First-principles data

## orthorhombic ZnHg₂S₃ in #36, (0 1 0) surface plane
r2SCAN results
specific surface energy: 0.29 J m⁻²

## tetragonal Cu₃Sr₂O₄Cl₂ in #139, (1 0 3) surface plane
r2SCAN results
specific surface energy: 0.68 J m⁻²

## monoclinic Ta₃LuO₉ in #11, (1 0 2̄) surface plane, terminated by 2 O over 2 O and O
r2SCAN results
specific surface energy: 0.95 J m⁻²

## Pb4SnSe5 in C2/m, (110) surface, 8.1 Å film
r2SCAN+SOC results
remark: doubtful: it includes the strain energy of another functional's geometry
specific surface energy: 0.33 J m⁻²

## monoclinic AlIn₃Cs₄Te₈ in #9, (1 1 0) surface plane
r2SCAN+rVV10 results
specific surface energy: 0.32 J m⁻²

## tetragonal Ti₉Hf₃K₄N₁₆ in #99, (1 0 0) surface plane
r2SCAN results
specific surface energy: 1.32 J m⁻²

## triclinic WNa₄O₅ in #2, (0 0 1) surface plane
r2SCAN results
specific surface energy: 0.66 J m⁻²

## orthorhombic CoNdGe₂ in #63, (0 0 1) surface plane, 4.1 Å film
PBEsol+SOC results
specific surface energy: 1.28 J m⁻²